Computed values

r2SCAN meta-GGA run on TaNiB2 [Pnma, No. 62] finished: principal component of the electric field gradient at the tantalum site = -8.10 ×10²¹ V/m², asymmetry parameter of the electric field gradient at Ta = 0.56, magnitude of e²qQ/h at the Ta site = 621 MHz, max. NQR freq. (Ta) = 129 MHz, principal component of the electric field gradient at the nickel site = 2.46 ×10²¹ V/m², asymmetry parameter of the electric field gradient at Ni = 0.90
r2SCAN meta-GGA run on Pt2Ga [P6_3/mmc, No. 194] finished: principal component of the electric field gradient at the gallium site = 9.32 ×10²¹ V/m², asymmetry parameter of the electric field gradient at Ga = 0.00, magnitude of e²qQ/h at the Ga site = 38.5 MHz, max. NQR freq. (Ga) = 19.3 MHz
r²SCAN+rVV10 run on Ba2TeI2 [P-3m1, No. 164] finished: principal component of the electric field gradient at the barium site = 2.46 ×10²¹ V/m², asymmetry parameter of the electric field gradient at Ba = 0.00, magnitude of e²qQ/h at the Ba site = 14.0 MHz, max. NQR freq. (Ba) = 7.02 MHz, principal component of the electric field gradient at the tellurium site = -2.62 ×10²¹ V/m², asymmetry parameter of the electric field gradient at Te = 0.00
r²SCAN+U+rVV10 run on Fr2LiMoBr6 [Fm-3m, No. 225] finished: principal component of the electric field gradient at the francium site = 0.012 ×10²¹ V/m², asymmetry parameter of the electric field gradient at Fr = 0.00, principal component of the electric field gradient at the lithium site = 0.00 ×10²¹ V/m², principal component of the electric field gradient at the molybdenum site = -0.007 ×10²¹ V/m², asymmetry parameter of the electric field gradient at Mo = 0.00, magnitude of e²qQ/h at the Mo site = 0.0035 MHz
r²SCAN+rVV10 run on Mn(C3H6O)2(SCN)2 [P-1, No. 2] finished: principal component of the electric field gradient at the sulfur site = 20.7 ×10²¹ V/m², asymmetry parameter of the electric field gradient at S = 0.18, magnitude of e²qQ/h at the S site = 34.7 MHz, max. NQR freq. (S) = 17.4 MHz
r2SCAN meta-GGA run on Mg2Ga4Sn [P-1, No. 2] finished: principal component of the electric field gradient at the tin site = -8.00 ×10²¹ V/m², asymmetry parameter of the electric field gradient at Sn = 0.85
r2SCAN meta-GGA run on Ba2Zn4Ga3Ge [P-4m2, No. 115] finished: principal component of the electric field gradient at the barium site = 3.32 ×10²¹ V/m², asymmetry parameter of the electric field gradient at Ba = 0.80, magnitude of e²qQ/h at the Ba site = 18.9 MHz, max. NQR freq. (Ba) = 10.4 MHz, principal component of the electric field gradient at the germanium site = -9.60 ×10²¹ V/m², asymmetry parameter of the electric field gradient at Ge = 0.00
r2SCAN meta-GGA run on NaHS3 [P2_1, No. 4] finished: principal component of the electric field gradient at the sodium site = -0.49 ×10²¹ V/m², asymmetry parameter of the electric field gradient at Na = 0.79, magnitude of e²qQ/h at the Na site = 1.23 MHz, max. NQR freq. (Na) = 0.678 MHz, principal component of the electric field gradient at the hydrogen site = 1.22 ×10²¹ V/m², asymmetry parameter of the electric field gradient at H = 0.19